Computed values

B2 ScRh (Pm3̄m, No. 221) by DFT (LDA) → volume of the conventional unit cell 31.35 Å³, number of formula units Z 1
Zn3SeS2 (P3m1) by r2SCAN+rVV10 → volume of the conventional unit cell (Z = 1) 122.0 Å³
Cr₃V₅O₁₂ (I2₁3, No. 199) by r2SCAN+U → volume of the conventional unit cell (80 atoms) 821.6 Å³, volume per atom 10.27 Å³
NbMoSe2S2 (P-6m2) by GFN1-xTB (tight binding) (remark: doubtful: it relaxed to a cell whose proportions differ from the given one's by over 8%) → volume of the conventional unit cell 212.3 Å³, number of formula units Z 2
NaCa₃SiS₃ (P4̄2m, No. 111) by DFT-r2SCAN → volume of the conventional unit cell 744.3 Å³, number of formula units Z 4
MgSc₂Se₄ (magnesium scandium selenide) (I4̄2m, No. 121) by GAM → volume of the conventional unit cell 437.6 Å³, number of formula units Z 2, volume per atom 31.26 Å³
HfRh3 (Pm-3m) by DFT (LDA) → volume of the conventional unit cell 57.92 Å³, number of atoms in the cell 4
Sr₂LiAg₃Al₂Se₈ (P2, No. 3) by DFT-PBEsol → volume of the conventional unit cell (16 atoms) 379.9 Å³
SrCd₃In₆O₁₂Te (R3m, No. 160) by DFT-r2SCAN → volume of the conventional unit cell (hexagonal axes, Z = 3) 1438 Å³
Zr₃In (P6₃/mmc, No. 194) by MACE-MPA-0 (machine-learned potential) → volume of the conventional unit cell (Z = 2) 179.9 Å³
NiPt2Pd (P4/mmm) by PET-OMat-S (machine-learned potential) → volume of the conventional unit cell 57.38 Å³, number of formula units Z 1
TiRu₂Al₂ (I4/mmm, No. 139) by DFT-r2SCAN → volume of the conventional unit cell 140.0 Å³, number of atoms in the cell 10, volume per atom 14.00 Å³
Sc₄Rh₈Zn₂CdGa (I4/mmm, No. 139) by DFT-r2SCAN → volume of the conventional unit cell (32 atoms) 487.5 Å³
BiGa₂Al₃As₆ (P3m1, No. 156) by DFT-HSE06 → volume of the conventional unit cell (12 atoms) 296.8 Å³
RhGaS (Pmn2₁, No. 31) by PET-OMat-S (machine-learned potential) → volume of the conventional unit cell (Z = 2) 99.41 Å³
A15 Ta₃Au (Pm3̄n, No. 223) by DFT-r2SCAN → volume of the conventional unit cell 141.4 Å³, number of atoms in the cell 8, volume per atom 17.68 Å³